compound	space group	theory	result
C20H18	C2	r2SCAN+rVV10 shifted to the HSE06 gap	b-axis refractive index at 589 nm 1.79; refractive index at 589 nm at 11° to the c axis 1.81; principal refractive index at 589 nm (32° from a) 2.13
C13H12Br2N4OPb	P-1	r2SCAN+rVV10 shifted to the HSE06 gap	principal refractive index at 589 nm (41° from b) 1.74; principal refractive index at 589 nm (24° from a) 2.03; refractive index at 589 nm at 38° to the c axis 2.26
MnPt3Se8	R-3m	r2SCAN+rVV10 shifted to the HSE06 gap	RI at 589 nm (polarization ⊥ c) 4.69; n (E ∥ c, λ = 589 nm) 3.46
In(O2)F4	C2/m	r2SCAN+rVV10 shifted to the HSE06 gap	principal refractive index at 589 nm (21° from a) 1.63; b-axis refractive index at 589 nm 2.05; refractive index at 589 nm at 28° to the c axis 2.79
Ba2ZnBiP	P21/m	r2SCAN shifted to the HSE06 gap + SOC	b-axis refractive index at 589 nm 2.92; refractive index at 589 nm at 4° to the c axis 3.25; refractive index at 589 nm nearly normal to the bc plane 3.61
TlFe2Cl6	C2	r2SCAN+U+rVV10 shifted to the HSE06 gap	principal refractive index at 589 nm (39° from a) 1.93; refractive index at 589 nm at 46° to the c axis 1.97; b-axis refractive index at 589 nm 2.02
Sr3Al2MoO9	P-3m1	r2SCAN shifted to the HSE06 gap	RI at 589 nm (polarization ⊥ c) 2.25; n (E ∥ c, λ = 589 nm) 2.28
InThNS2	P4/nmm	r2SCAN shifted to the HSE06 gap	RI at 589 nm (polarization ⊥ c) 2.83; n (E ∥ c, λ = 589 nm) 3.29